Simulation summary

[r2SCAN] orthorhombic B₇CrSc₃ in Cmcm: states at the Fermi level = 0.19 per eV per atom
[r2SCAN] monoclinic As₄Fe in C2/m: calculated widest gap near the Fermi level = 0.220 eV, calculated gap between filled and empty levels = 0.220 eV
[RPBE] tetragonal HgMg₅Pt₆(001) surface in P4/mmm: adsorption energy of H by RPBE = -0.24 eV
[r2SCAN + SOC] CoNi9Pt2 in P4/mmm: spin magnetisation = 0.82 T